Q: What does rSCAN give for ZnPtTaLi (F-43m)?
A: The cell volume (Z = 4) is 231.2 Å³.

Task: estimate the r2SCAN+U+rVV10 result for nickel dinitrate (P2_1/c).
Answer: cell volume 184.1 Å³ and number of atoms in the cell 18

Q: What does PET-OMAD-S (machine-learned potential) give for Ge2SnSSe2 (C2)?
A: The cell volume is 271.0 Å³ and the number of formula units Z is 2.

Task: estimate the r2SCAN result for chalcopyrite BeGeP2.
Answer: cell volume 279.5 Å³ and number of formula units Z 4

Task: estimate the r2SCAN+rVV10 result for In2O2F (Ibca).
Answer: cell volume 1149 Å³, number of atoms in the cell 80 and volume per atom 14.36 Å³

Q: What does vdW-DF-cx give for LiNaSe (P4/nmm)?
A: The cell volume (6 atoms) is 123.2 Å³ and the volume per atom is 20.53 Å³.

Q: What does MACE-MPA-0+D3(BJ) (machine-learned potential) give for ordered Ga2Se0.5S2.5 (Cm)?
A: The cell volume (20 atoms) is 412.4 Å³.

Task: estimate the MEAM (force field) result for Ni4Fe5Mn (P4mm).
Answer: cell volume 116.0 Å³, number of atoms in the cell 10 and volume per atom 11.60 Å³

Q: What does r2SCAN+U give for mullite-type Fe4Bi2O9?
A: The cell volume is 410.4 Å³, the number of atoms in the cell is 30 and the volume per atom is 13.68 Å³.

Q: What does N12 give for CoNi4Ag3 (Cmmm)?
A: The cell volume (Z = 2) is 206.8 Å³ and the volume per atom is 12.92 Å³.

Task: estimate the r2SCAN+U result for Co5Ni10O16 (R-3m).
Answer: cell volume (hexagonal axes) 871.4 Å³ and number of formula units Z 3

Task: estimate the PET-OMat-S (machine-learned potential) result for Ta2CN (Imm2).
Answer: cell volume 89.82 Å³ and number of atoms in the cell 8

Task: estimate the r2SCAN+rVV10 result for TiY4F16 (P-1).
Answer: cell volume 1118 Å³ and number of atoms in the cell 84

Task: estimate the r2SCAN result for AlMnCu2 Heusler alloy.
Answer: cell volume (Z = 4) 206.1 Å³ and volume per atom 12.88 Å³

Task: estimate the r2SCAN result for SnIrCa (P-62m).
Answer: cell volume (Z = 3) 192.5 Å³

Q: What does PBE+D3(BJ) give for ordered PtSe1.5Te0.5 (P3m1)?
A: The cell volume is 124.7 Å³ and the number of atoms in the cell is 6.

Task: estimate the PBEsol result for HgZn3Te4 (P3m1).
Answer: cell volume 236.5 Å³ and number of formula units Z 1

Task: estimate the r2SCAN result for Al3IrSc6 (P2_1/m).
Answer: cell volume (20 atoms) 395.0 Å³

Q: What does r2SCANh give for HfAgCsTe3 (Cmcm)?
A: The cell volume is 814.3 Å³ and the number of formula units Z is 4.

Task: estimate the r2SCAN+SOC result for NbW2Au3 (P4/mmm).
Answer: cell volume (Z = 1) 99.17 Å³

Task: estimate the r2SCAN+rVV10 result for PaLi2Te3 (C2/m).
Answer: cell volume 686.9 Å³, number of formula units Z 4 and volume per atom 28.62 Å³

Q: What does r2SCAN give for LaLuAl2O6 (Pmn21)?
A: The cell volume (20 atoms) is 210.0 Å³.

Q: What does PET-OMAD-S (machine-learned potential) give for TiHfGe2Si2 (C2)?
A: The cell volume (12 atoms) is 187.9 Å³ and the volume per atom is 15.66 Å³.

Q: What does PBE give for Cu2ZnSnO4 (P-3m1)?
A: The cell volume is 111.2 Å³ and the number of atoms in the cell is 8.

Q: What does r2SCAN give for Zn2MgO3 (P3m1)?
A: The cell volume (Z = 2) is 142.2 Å³.

Task: estimate the r2SCAN result for La2NAs (P4/mmm).
Answer: cell volume 98.71 Å³ and number of atoms in the cell 4

Task: estimate the PBEsol result for Sn3In2Cd2Sr8Si (Fmm2).
Answer: cell volume 2134 Å³ and number of formula units Z 4

Q: What does r2SCAN give for InY5 (Cm)?
A: The cell volume is 372.6 Å³ and the number of formula units Z is 2.

Q: What does MACE-MPA-0 (machine-learned potential) give for Sc2GeHfO7 (Cm)?
A: The cell volume is 305.7 Å³ and the number of formula units Z is 2.

Task: estimate the PET-MAD-S 1.6 (machine-learned potential) result for Ni8Y2SiGe (Immm).
Answer: cell volume 324.1 Å³ and number of formula units Z 2

Q: What does PET-OMat-S (machine-learned potential) give for Rh5Co3 (P4/mmm)?
A: The cell volume (Z = 1) is 103.2 Å³.

Task: estimate the AM05 result for CsInTe2 (C2/c).
Answer: cell volume (Z = 16) 2826 Å³